Computed values

PET-MAD-S 1.6 (machine-learned potential) predicts that Zr5SiN8 (space group #166) has a cell volume V (hexagonal axes, 42 atoms) of 533.1 Å³ and a volume per atom of 12.69 Å³.
r2SCAN+rVV10 gives BaAu2GaGe (space group #22) a conventional cell volume (20 atoms) of 454.6 Å³.